Computed values

PBE+D3(BJ) predicts that In<sub>2</sub>SeS (P-3m1, trigonal) has a unit cell volume of 221.0 Å³, a number of formula units Z of 2 and a volume per atom of 27.62 Å³. LDA predicts that AlTe (Fm-3m) has a unit cell volume of 191.4 Å³ and a number of atoms in the cell of 8.